{"compound": "ε-triiron nitride (Fe3N)", "method": "PBEsol+DMFT", "Sommerfeld constant [mJ/(mol K²)]": 52.80}
{"compound": "MnGaSn", "space_group": "I4mm", "method": "PBEsol+DMFT", "remark": "not the ground state", "Sommerfeld constant [mJ/(mol K²)]": 16.590}
{"compound": "Fe4Ga3Si", "space_group": "Im-3m", "method": "PBEsol+DMFT", "Sommerfeld constant [mJ/(mol K²)]": 46.656}
{"compound": "Mo₂VSe₅Te", "space_group": "Cm", "method": "PBEsol+DMFT", "Sommerfeld constant [mJ/(mol K²)]": 20.970}
{"compound": "Sc₂CoGaGe", "space_group": "C2/m", "system": "at the lattice parameters of Sc₂CoSiGe", "method": "PBEsol+DMFT", "Sommerfeld constant [mJ/(mol K²)]": 9.195}
{"compound": "ZrNbSi2Bi2", "space_group": "P4mm", "system": "-2.4% uniaxial strain along [001]", "method": "PBEsol+DMFT", "Sommerfeld constant [mJ/(mol K²)]": 4.620}
{"compound": "CrFe₃Te₄", "space_group": "P4̄3m", "system": "-3% biaxial strain in (001), no Poisson relaxation", "method": "PBEsol+DMFT", "Sommerfeld constant [mJ/(mol K²)]": 100.88}
{"compound": "Fe₂Ni", "space_group": "Immm", "system": "+1% equibiaxial strain in (010)", "method": "PBEsol+DMFT", "Sommerfeld constant [mJ/(mol K²)]": 39.96}
{"compound": "ScCdPd₄", "space_group": "F4̄3m", "system": "at the lattice parameters of ScCdNi₄", "method": "PBEsol+DMFT", "Sommerfeld constant [mJ/(mol K²)]": 4.104}
{"compound": "RuCo₅Cu₂", "space_group": "Immm", "method": "PBEsol+DMFT", "Sommerfeld constant [mJ/(mol K²)]": 133.84}
{"compound": "ZrHfNbN3", "space_group": "P3m1", "method": "PBEsol+DMFT", "Sommerfeld constant [mJ/(mol K²)]": 5.034}
{"compound": "MoIr₂Co", "space_group": "Cmcm", "system": "+0.75% equibiaxial strain in (001)", "method": "PBEsol+DMFT", "Sommerfeld constant [mJ/(mol K²)]": 12.172}
{"compound": "B19 TiAu", "system": "at 7.5 gigapascals", "method": "PBEsol+DMFT", "Sommerfeld constant [mJ/(mol K²)]": 11.564}
{"compound": "Nb₂PbC", "space_group": "P6₃/mmc", "method": "PBEsol+DMFT", "Sommerfeld constant [mJ/(mol K²)]": 4.064}
{"compound": "Ru₅Ge", "space_group": "P3̄m1", "system": "at the lattice parameters of Fe₅Ge", "method": "PBEsol+DMFT", "Sommerfeld constant [mJ/(mol K²)]": 15.702}
{"compound": "CoRu₂Cu", "space_group": "P4/mmm", "method": "PBEsol+DMFT", "Sommerfeld constant [mJ/(mol K²)]": 25.464}
{"compound": "CaIrRuSn₂", "space_group": "I4̄m2", "method": "PBEsol+DMFT", "Sommerfeld constant [mJ/(mol K²)]": 7.440}
{"compound": "Sc₂NiAl₃", "space_group": "R3̄m", "method": "PBEsol+DMFT", "Sommerfeld constant [mJ/(mol K²)]": 10.836}
{"compound": "VO (vanadium(II) oxide)", "space_group": "P4/nmm", "system": "(001) slab, 8.9 Å thick", "method": "PBEsol+DMFT", "Sommerfeld constant [mJ/(mol K²)]": 11.446}
{"compound": "IrCo(001) slab", "space_group": "Pnma", "system": "10.3 Å thick", "method": "PBEsol+DMFT", "Sommerfeld constant [mJ/(mol K²)]": 24.70}
{"compound": "CoPdZn₂", "space_group": "P4/mmm", "method": "PBEsol+DMFT", "Sommerfeld constant [mJ/(mol K²)]": 7.024}
{"compound": "CaCuO₂", "space_group": "P4/mmm", "system": "under +5.4% shear between [001] and [100]", "method": "PBEsol+DMFT", "Sommerfeld constant [mJ/(mol K²)]": 3.692}
{"compound": "WAg₂Ni₂", "space_group": "C2/m", "method": "PBEsol+DMFT", "Sommerfeld constant [mJ/(mol K²)]": 2.655}
{"compound": "HfMoGe2", "space_group": "R-3m", "method": "PBEsol+DMFT", "Sommerfeld constant [mJ/(mol K²)]": 6.412}
{"compound": "V₂PdAsS₄", "space_group": "P3̄m1", "method": "PBEsol+DMFT", "Sommerfeld constant [mJ/(mol K²)]": 11.272}
{"compound": "corundum-type divanadium trioxide (V2O3)", "method": "PBEsol+DMFT", "Sommerfeld constant [mJ/(mol K²)]": 77.65}
{"compound": "YMn₂Si", "space_group": "R3m", "method": "PBEsol+DMFT", "Sommerfeld constant [mJ/(mol K²)]": 12.936}
{"compound": "Rh₂AgGa₂", "space_group": "P4/mbm", "method": "PBEsol+DMFT", "Sommerfeld constant [mJ/(mol K²)]": 5.130}
{"compound": "YNiGa", "space_group": "P6₃/mmc", "method": "PBEsol+DMFT", "Sommerfeld constant [mJ/(mol K²)]": 6.993}
{"compound": "NbPtS₂Se₂", "space_group": "Pm", "method": "PBEsol+DMFT", "Sommerfeld constant [mJ/(mol K²)]": 7.410}
{"compound": "Ru2O3", "space_group": "C2/c", "method": "PBEsol+DMFT", "Sommerfeld constant [mJ/(mol K²)]": 11.365}
{"compound": "Ni₄LiSb", "space_group": "C2/m", "method": "PBEsol+DMFT", "Sommerfeld constant [mJ/(mol K²)]": 18.714}